[r2SCAN+rVV10] tetragonal MgNi₂Si₂ (space group I4/mmm): unit cell volume (Z = 2) = 137.4 Å³, volume per atom = 13.74 Å³
[vdW-DF-cx] CdTe (space group R3m): unit cell volume (hexagonal axes, 24 atoms) = 830.7 Å³
[DFT (PBEsol)] AlB4N3As2 (space group R3m): unit cell volume (hexagonal axes) = 297.7 Å³, number of atoms in the cell = 30
[LAK] Ba4PbSeI2 (space group P2/m): unit cell volume (Z = 1) = 369.0 Å³
[DFT (PBE)] hexagonal CsSO₃ (space group P6₃mc): unit cell volume (20 atoms) = 451.6 Å³, volume per atom = 22.58 Å³
[CHGNet 0.3.0 (machine-learned potential)] rhombohedral CrFeF₆ (space group R3̄) (remark: not the ground state): unit cell volume (hexagonal axes, Z = 3) = 314.1 Å³
[DFT (r2SCAN)] tetragonal Li₂AgPS₄ (space group I4̄2m): unit cell volume (Z = 2) = 318.2 Å³
[r2SCAN+U] rhombohedral Ag₂CoFeO₄ (space group R3̄m): unit cell volume (hexagonal axes) = 279.6 Å³, number of formula units Z = 3
[r2SCAN+rVV10] trigonal CaRu₂O₆ (space group P3̄1m): unit cell volume = 112.1 Å³, number of atoms in the cell = 9
[hybrid DFT (HSE06)] Ca3Li2Zn2P4 (space group P-3m1): unit cell volume (11 atoms) = 211.4 Å³
[DFT (r2SCAN)] hexagonal Y₂BiSe (space group P6₃/mmc): unit cell volume = 443.5 Å³, number of formula units Z = 4
[DFT-LDA] tetragonal YScGa₆ (space group P4/mmm): unit cell volume (8 atoms) = 135.8 Å³
[rev-vdW-DF2] α-O (space group C2/m): unit cell volume = 70.31 Å³, number of atoms in the cell = 4
[r2SCAN+rVV10] Cu2Sn2O5 (space group Pc): unit cell volume (72 atoms) = 866.2 Å³
[PBE+U] BaCrOF4 (space group Fdd2): unit cell volume (Z = 16) = 1662 Å³
[SCAN] rhombohedral lead(II) oxide (space group R3̄): unit cell volume (hexagonal axes, 72 atoms) = 1695 Å³
[DFT (PBE)] In6As2PSb3 (space group P31m): unit cell volume = 389.0 Å³, number of formula units Z = 1
[DFT (r2SCAN)] tetragonal Hf₃Ru₂Pt (space group P4/mmm): unit cell volume (Z = 1) = 103.9 Å³
[DFT (r2SCAN)] tetragonal Ir₂MnSn (space group I4/mmm): unit cell volume = 123.5 Å³, number of atoms in the cell = 8
[DFT (r2SCAN)] tetragonal CeFe₂P₂ (space group I4/mmm): unit cell volume = 146.9 Å³, number of atoms in the cell = 10, volume per atom = 14.69 Å³
[DFT (r2SCAN)] tetragonal Ta₂Co₂Zn (space group P4/mbm): unit cell volume = 142.1 Å³, number of atoms in the cell = 10
[DFT (r2SCAN)] rhombohedral Sm₃HoO₆ (space group R3̄): unit cell volume (hexagonal axes) = 954.0 Å³, number of atoms in the cell = 60
[LAK] CuAl2-type diiron boride: unit cell volume = 115.6 Å³, number of atoms in the cell = 12, volume per atom = 9.630 Å³
[PET-OMAD-S (machine-learned potential)] cubic TiNbRu₂ (space group Fm3̄m): unit cell volume (Z = 4) = 237.5 Å³